Computed values

With r²SCAN, we obtain for a neutral zinc-site vacancy in ordered Cd₀.₈Zn₀.₂S (R3m, no. 160) a net moment change per monovacancy (ΔM_vac) of 0.00 Bohr magnetons.